Calculated properties

Formula & Space group & Method & Remark & Result \\
\hline
SnIn5Sb3Te & P1 & r2SCAN + spin-orbit coupling & The undoped crystal's own electrons and holes change the coefficient by 10 μV/K or more up to 10¹⁹ per cm³ at 300 K, up to 10¹⁹ at 600 K and up to 10²⁰ at 900 K, and the second set's often at heavier doping and lower temperature too. Those values, of which some even have their sign reversed, hang on the gap, and on giving electrons and holes the same relaxation time. r2SCAN usually makes a gap too narrow. HSE06 gives these bands a gap of 0.12 eV & intrinsic Seebeck coefficient along the direction of highest electrical conductivity at room temperature -70 uV/K; intrinsic Seebeck coefficient along the direction of highest electrical conductivity at 600 K -58 uV/K; intrinsic Seebeck coefficient along the direction of highest electrical conductivity at 900 K -67 uV/K; Seebeck coefficient α without doping (second most conductive axis, T = 300 K) -75 uV/K; Seebeck coefficient α without doping (second most conductive axis, T = 600 K) -63 uV/K; Seebeck coefficient α without doping (second most conductive axis, T = 900 K) -73 uV/K \\
Cu2HgO4 (copper mercury oxide) & I41/a & r2SCAN + spin-orbit coupling & The undoped crystal's own electrons and holes change the coefficient by 10 μV/K or more up to 10²⁰ per cm³ at 600 K and up to 10²¹ at 900 K, and the second set's often at heavier doping and lower temperature too. Those values, of which some even have their sign reversed, hang on the gap, and on giving electrons and holes the same relaxation time. r2SCAN usually makes a gap too narrow. HSE06 gives these bands a gap of 1.58 eV & Seebeck tensor component S_aa at room temperature without doping -560 uV/K; Seebeck tensor component S_aa at 600 K without doping -358 uV/K; Seebeck tensor component S_aa at 900 K without doping -270 uV/K; undoped c-axis Seebeck coefficient at room temperature -30 uV/K; undoped c-axis Seebeck coefficient at 600 K -60 uV/K; undoped c-axis Seebeck coefficient at 900 K -82 uV/K \\
SnInSbSe & R3m & HSE06 + spin-orbit coupling & - & Seebeck tensor component S_aa at room temperature without doping 31 uV/K; Seebeck tensor component S_aa at 600 K without doping 29 uV/K; Seebeck tensor component S_aa at 900 K without doping 24 uV/K; undoped c-axis Seebeck coefficient at room temperature -16 uV/K; undoped c-axis Seebeck coefficient at 600 K -31 uV/K; undoped c-axis Seebeck coefficient at 900 K -38 uV/K \\
HfNiSi (hafnium nickel silicide) & Pnma & r2SCAN + spin-orbit coupling & The undoped crystal's own electrons and holes change the coefficient by 10 μV/K or more up to 10²⁰ per cm³ at 300 K, up to 10²¹ at 600 K and up to 10²¹ at 900 K, and the second set's often at heavier doping and lower temperature too. Those values, of which some even have their sign reversed, hang on the overlap, and on giving electrons and holes the same relaxation time. HSE06 gives these bands no gap & thermopower S (undoped, T = 300 K) -44 uV/K; thermopower S (undoped, T = 600 K) -48 uV/K; thermopower S (undoped, T = 900 K) -52 uV/K \\
CuInTiS4 (copper indium titanium sulfide) & Imma & HSE06 + spin-orbit coupling & - & thermopower S (undoped, T = 300 K) 42 uV/K; thermopower S (undoped, T = 600 K) -26 uV/K; thermopower S (undoped, T = 900 K) -25 uV/K \\
BiBa5SbO2 & P4/mmm & HSE06 + spin-orbit coupling & - & thermopower S (undoped, T = 300 K) -49 uV/K; thermopower S (undoped, T = 600 K) -42 uV/K; thermopower S (undoped, T = 900 K) -54 uV/K \\
Ca3In2As4 (calcium indium arsenide) & Pnnm & HSE06 + spin-orbit coupling & - & Seebeck tensor component S_aa at 600 K without doping -37 uV/K; Seebeck tensor component S_aa at 900 K without doping 64 uV/K; S_b (undoped, 600 K) -346 uV/K; undoped c-axis Seebeck coefficient at 600 K -586 uV/K; undoped c-axis Seebeck coefficient at 900 K -459 uV/K \\
ZrGeTe3Se & Cmc21 & HSE06 + spin-orbit coupling & - & thermopower S (undoped, T = 600 K) -12 uV/K; thermopower S (undoped, T = 900 K) 1 uV/K \\
Zn3In2Te6 (zinc indium telluride) & R3 & HSE06 + spin-orbit coupling & - & Seebeck tensor component S_aa at 900 K without doping -429 uV/K; undoped c-axis Seebeck coefficient at 900 K -83 uV/K \\
AlAgGeSe4 & I-4 & r2SCAN + spin-orbit coupling & - & Seebeck tensor component S_aa at 900 K without doping -458 uV/K; undoped c-axis Seebeck coefficient at 900 K -701 uV/K \\
Sc2TeSe2 & Immm & r2SCAN + spin-orbit coupling & The undoped crystal's own electrons and holes change the coefficient by 10 μV/K or more up to 10¹⁸ per cm³ at 900 K, and the second set's often at heavier doping and lower temperature too. Those values hang on the gap, and on giving electrons and holes the same relaxation time. r2SCAN usually makes a gap too narrow. HSE06 gives these bands a gap of 1.16 eV & thermopower S (undoped, T = 600 K) 190 uV/K; thermopower S (undoped, T = 900 K) 92 uV/K \\
Bi2O2S & P-3m1 & HSE06 + spin-orbit coupling & - & thermopower S (undoped, T = 900 K) -414 uV/K \\
CoPSe & Pbca & r2SCAN + spin-orbit coupling & The undoped crystal's own electrons and holes change the coefficient by 10 μV/K or more up to 10¹⁹ per cm³ at 900 K, and the second set's often at heavier doping and lower temperature too. Those values hang on the gap, and on giving electrons and holes the same relaxation time. r2SCAN usually makes a gap too narrow & Seebeck tensor component S_aa at 600 K without doping 66 uV/K; S_b (undoped, 600 K) 266 uV/K; S_b (undoped, 900 K) 168 uV/K; undoped c-axis Seebeck coefficient at 900 K -169 uV/K \\
SnCdCu2Te3Se & Cm & HSE06 + spin-orbit coupling & - & intrinsic Seebeck coefficient along the direction of highest electrical conductivity at room temperature -240 uV/K; intrinsic Seebeck coefficient along the direction of highest electrical conductivity at 600 K -197 uV/K; intrinsic Seebeck coefficient along the direction of highest electrical conductivity at 900 K -147 uV/K; Seebeck coefficient α without doping (second most conductive axis, T = 300 K) -346 uV/K; Seebeck coefficient α without doping (second most conductive axis, T = 600 K) -174 uV/K; Seebeck coefficient α without doping (second most conductive axis, T = 900 K) -109 uV/K \\
Te & R-3 & HSE06 + spin-orbit coupling & - & Seebeck tensor component S_aa at 600 K without doping 47 uV/K; Seebeck tensor component S_aa at 900 K without doping 65 uV/K; undoped c-axis Seebeck coefficient at 600 K -79 uV/K; undoped c-axis Seebeck coefficient at 900 K -79 uV/K \\
BaSrAs6 (barium strontium arsenide) & Cm & HSE06 + spin-orbit coupling & - & thermopower S (undoped, T = 300 K) 54 uV/K; thermopower S (undoped, T = 600 K) 11 uV/K; thermopower S (undoped, T = 900 K) -5 uV/K \\
SnBa2SbP & P21/m & HSE06 + spin-orbit coupling & - & intrinsic Seebeck coefficient along the direction of highest electrical conductivity at room temperature -317 uV/K; intrinsic Seebeck coefficient along the direction of highest electrical conductivity at 600 K -202 uV/K; intrinsic Seebeck coefficient along the direction of highest electrical conductivity at 900 K -171 uV/K; Seebeck coefficient α without doping (second most conductive axis, T = 600 K) 12 uV/K; Seebeck coefficient α without doping (second most conductive axis, T = 900 K) 33 uV/K \\
Ca4SbPO & I4mm & r2SCAN + spin-orbit coupling & - & Seebeck tensor component S_aa at 900 K without doping -222 uV/K; undoped c-axis Seebeck coefficient at 900 K -333 uV/K \\
CuP10 (copper phosphide) & P-1 & HSE06 + spin-orbit coupling & - & thermopower S (undoped, T = 900 K) -280 uV/K \\
kesterite SnMgCu2Se4 & - & HSE06 + spin-orbit coupling & - & Seebeck tensor component S_aa at 600 K without doping -548 uV/K; Seebeck tensor component S_aa at 900 K without doping -355 uV/K; undoped c-axis Seebeck coefficient at 600 K -503 uV/K; undoped c-axis Seebeck coefficient at 900 K -291 uV/K \\
BiZrO4 (bismuth zirconium oxide) & P-1 & r2SCAN + spin-orbit coupling & The undoped crystal's own electrons and holes change the coefficient by 10 μV/K or more up to 10¹⁸ per cm³ at 900 K, and the second set's often at heavier doping and lower temperature too. Those values hang on the gap, and on giving electrons and holes the same relaxation time. r2SCAN usually makes a gap too narrow. HSE06 gives these bands a gap of 2.26 eV & thermopower S (undoped, T = 900 K) -692 uV/K \\
B1 CdSe & - & r2SCAN + spin-orbit coupling & The undoped crystal's own electrons and holes change the coefficient by 10 μV/K or more up to 10²⁰ per cm³ at 300 K, up to 10²¹ at 600 K and up to 10²¹ at 900 K, and the second set's often at heavier doping and lower temperature too. Those values hang on the overlap, and on giving electrons and holes the same relaxation time. r2SCAN can close a real gap. HSE06 gives these bands a gap of 0.27 eV & thermopower S (undoped, T = 300 K) 25 uV/K; thermopower S (undoped, T = 600 K) 22 uV/K; thermopower S (undoped, T = 900 K) 17 uV/K \\
LaMgAuP2 & P3m1 & r2SCAN + spin-orbit coupling & The undoped crystal's own electrons and holes change the coefficient by 10 μV/K or more up to 10¹⁸ per cm³ at 600 K and up to 10¹⁹ at 900 K, and the second set's often at heavier doping and lower temperature too. Those values hang on the gap, and on giving electrons and holes the same relaxation time. r2SCAN usually makes a gap too narrow. HSE06 gives these bands a gap of 0.81 eV & Seebeck tensor component S_aa at 600 K without doping 87 uV/K; Seebeck tensor component S_aa at 900 K without doping 68 uV/K; undoped c-axis Seebeck coefficient at 600 K -235 uV/K; undoped c-axis Seebeck coefficient at 900 K -145 uV/K \\
ZnBa2SbN & P21/m & r2SCAN + spin-orbit coupling & The undoped crystal's own electrons and holes change the coefficient by 10 μV/K or more up to 10¹⁸ per cm³ at 600 K and up to 10¹⁹ at 900 K, and the second set's often at heavier doping and lower temperature too. Those values hang on the gap, and on giving electrons and holes the same relaxation time. r2SCAN usually makes a gap too narrow. HSE06 gives these bands a gap of 0.96 eV & intrinsic Seebeck coefficient along the direction of highest electrical conductivity at room temperature 866 uV/K; intrinsic Seebeck coefficient along the direction of highest electrical conductivity at 600 K 455 uV/K; intrinsic Seebeck coefficient along the direction of highest electrical conductivity at 900 K 314 uV/K; Seebeck coefficient α without doping (second most conductive axis, T = 300 K) -449 uV/K; Seebeck coefficient α without doping (second most conductive axis, T = 600 K) -289 uV/K; Seebeck coefficient α without doping (second most conductive axis, T = 900 K) -217 uV/K \\
Ir6Sn5B2 (iridium tin boride) & P-62m & HSE06 + spin-orbit coupling & - & thermopower S (undoped, T = 300 K) -1 uV/K; thermopower S (undoped, T = 600 K) 3 uV/K; thermopower S (undoped, T = 900 K) 6 uV/K \\
ScPt2Si (scandium platinum silicide) & Cmcm & r2SCAN + spin-orbit coupling & The undoped crystal's own electrons and holes change the coefficient by 10 μV/K or more up to 10²¹ per cm³ at 300 K, up to 10²¹ at 600 K and up to 10²¹ at 900 K, and the second set's often at heavier doping and lower temperature too. Those values hang on the overlap, and on giving electrons and holes the same relaxation time & undoped c-axis Seebeck coefficient at room temperature -3 uV/K; undoped c-axis Seebeck coefficient at 600 K -10 uV/K; undoped c-axis Seebeck coefficient at 900 K -17 uV/K \\
Cs2Ni3S4 & P63/mmc & r2SCAN + spin-orbit coupling & The undoped crystal's own electrons and holes change the coefficient by 10 μV/K or more up to 10¹⁹ per cm³ at 900 K, and the second set's often at heavier doping and lower temperature too. Those values, of which some even have their sign reversed, hang on the gap, and on giving electrons and holes the same relaxation time. r2SCAN usually makes a gap too narrow & thermopower S (undoped, T = 600 K) -630 uV/K; thermopower S (undoped, T = 900 K) -511 uV/K \\
In4Se3 (indium selenide) & Pnnm & HSE06 + spin-orbit coupling & - & undoped c-axis Seebeck coefficient at room temperature -804 uV/K; undoped c-axis Seebeck coefficient at 600 K -415 uV/K; undoped c-axis Seebeck coefficient at 900 K -304 uV/K \\
PdNi3TiZr2As4 & Pm & HSE06 + spin-orbit coupling & - & zero-doping Seebeck coefficient at room temperature in the third most conductive principal direction 3 uV/K; zero-doping Seebeck coefficient at 600 K in the third most conductive principal direction -13 uV/K; zero-doping Seebeck coefficient at 900 K in the third most conductive principal direction -35 uV/K \\
Ag6GeO4(SO4) & I41/amd & r2SCAN + spin-orbit coupling & The undoped crystal's own electrons and holes change the coefficient by 10 μV/K or more up to 10²⁰ per cm³ at 300 K, up to 10²⁰ at 600 K and up to 10²¹ at 900 K, and the second set's often at heavier doping and lower temperature too. Those values, of which some even have their sign reversed, hang on the gap, and on giving electrons and holes the same relaxation time. r2SCAN can close a real gap. HSE06 gives these bands a gap of 0.78 eV & Seebeck tensor component S_aa at 600 K without doping -27 uV/K; Seebeck tensor component S_aa at 900 K without doping -51 uV/K; undoped c-axis Seebeck coefficient at 600 K -109 uV/K; undoped c-axis Seebeck coefficient at 900 K -126 uV/K \\
Mg2TiTa2N6 (magnesium titanium tantalum nitride) & C2/m & r2SCAN + spin-orbit coupling & The undoped crystal's own electrons and holes change the coefficient by 10 μV/K or more up to 10¹⁸ per cm³ at 900 K, and the second set's often at heavier doping and lower temperature too. Those values hang on the gap, and on giving electrons and holes the same relaxation time. r2SCAN usually makes a gap too narrow. HSE06 gives these bands a gap of 1.65 eV & intrinsic Seebeck coefficient along the direction of highest electrical conductivity at 600 K -3 uV/K; intrinsic Seebeck coefficient along the direction of highest electrical conductivity at 900 K -18 uV/K; Seebeck coefficient α without doping (second most conductive axis, T = 600 K) 229 uV/K; Seebeck coefficient α without doping (second most conductive axis, T = 900 K) 109 uV/K; zero-doping Seebeck coefficient at 600 K in the third most conductive principal direction -452 uV/K; zero-doping Seebeck coefficient at 900 K in the third most conductive principal direction -214 uV/K \\